Calculated properties

* Ba2Ga3Al5 (Ibam): r²SCAN E above hull 6 meV per atom, cohesive energy (E_coh) 3.45 eV/atom, N(EF) 0.23 per eV per atom, unenhanced Sommerfeld coefficient γ 5.5 mJ/(mol K²), theoretical density 4.50 g/cm^3
* Ag6ZnAl (P-6m2): r²SCAN E above hull 31 meV per atom, cohesive energy (E_coh) 2.81 eV/atom, N(EF) 0.29 per eV per atom, unenhanced Sommerfeld coefficient γ 5.36 mJ/(mol K²), theoretical density 9.29 g/cm^3
* MgPtNiAl(110) surface (F-43m), 4.3 Å thick: PBEsol+DMFT γ 5.876 mJ/(mol K²)
* YRuPbSi (P21/m): PBEsol+DMFT γ 3.768 mJ/(mol K²)
* HfCo2B2 (I4/mmm): PBEsol+DMFT γ 4.630 mJ/(mol K²)
* CsCl-type RhAl: PBEsol+DMFT γ 1.188 mJ/(mol K²)
* TaV2C2 (R-3m): r²SCAN E above hull 66 meV per atom, cohesive energy (E_coh) 7.10 eV/atom, N(EF) 0.49 per eV per atom, unenhanced Sommerfeld coefficient γ 5.70 mJ/(mol K²), theoretical density 9.21 g/cm^3, E_form (SOC) -0.591 eV/atom
* TiTaNiPd (P4mm): r²SCAN E above hull 49 meV per atom, cohesive energy (E_coh) 5.74 eV/atom, N(EF) 0.49 per eV per atom, unenhanced Sommerfeld coefficient γ 4.64 mJ/(mol K²), theoretical density 11 g/cm^3, E_form (SOC) -0.397 eV/atom
* NbSeI (R3m): r2SCAN+rVV10 constant-volume heat capacity at 50 K 26.1 J/(mol K), constant-volume heat capacity at 100 K 50.4 J/(mol K), constant-volume heat capacity at 200 K 66.6 J/(mol K), constant-volume heat capacity at 298 K 70.8 J/(mol K), constant-volume heat capacity at 600 K 73.8 J/(mol K), constant-volume heat capacity at 1000 K 74.4 J/(mol K)
* Ta4Nb3Mo2 (P-1): r²SCAN E above hull 40 meV per atom, cohesive energy (E_coh) 7.00 eV/atom, N(EF) 1.02 per eV per atom, unenhanced Sommerfeld coefficient γ 21.60 mJ/(mol K²), theoretical density 12.65 g/cm^3, E_form (SOC) -0.069 eV/atom
* Sr6GaRu2O12 (C2/m): r²SCAN E above hull 1 meV per atom, cohesive energy (E_coh) 5.35 eV/atom, N(EF) 0.25 per eV per atom, unenhanced Sommerfeld coefficient γ 12.4 mJ/(mol K²), theoretical density 5.72 g/cm^3
* CdGaAsS (R3m): r²SCAN entropy at 298.15 K 135.08 J/(mol K)
* Cd(H2PO4)2·2H2O (P21/c): r2SCAN+rVV10 50 K vibrational entropy 29 J/(mol K), 100 K vibrational entropy 86 J/(mol K), 200 K vibrational entropy 191 J/(mol K), 298 K vibrational entropy 281 J/(mol K), 600 K vibrational entropy 502 J/(mol K), 1000 K vibrational entropy 708 J/(mol K)
* Ti4GaAl (P4/mmm): r²SCAN E above hull 62 meV per atom, cohesive energy (E_coh) 4.54 eV/atom, N(EF) 0.55 per eV per atom, unenhanced Sommerfeld coefficient γ 7.80 mJ/(mol K²), theoretical density 4.87 g/cm^3
* MoNb (Fd-3m): PBEsol+DMFT γ 3.064 mJ/(mol K²); vs observed: Nb0.5Mo0.5 (alloy, bcc, Im-3m): Sommerfeld coefficient 2.01 mJ/(mol K²)
* Sn4As3Se (Cmmm): r2SCAN+rVV10 E above hull 35 meV per atom, cohesive energy (E_coh) 3.37 eV/atom, N(EF) 0.36 per eV per atom, unenhanced Sommerfeld coefficient γ 6.80 mJ/(mol K²), theoretical density 6.69 g/cm^3, E_form (SOC) -0.149 eV/atom